Calculated properties

P63/mmc Mg (0001) on a R-3m B6O (0001) substrate / r2SCAN+rVV10 with HSE06 band edges (remark: this method failed a lab check: a barrier's change between two metals on one substrate) / n-type Schottky barrier height: 0.03 eV / p-type Schottky barrier height: 2.77 eV
Hf2Ag (I4/mmm) / DFT-r2SCAN / real part of the dielectric function at 633 nm: 0.37 / imaginary part of the relative permittivity at 633 nm: 19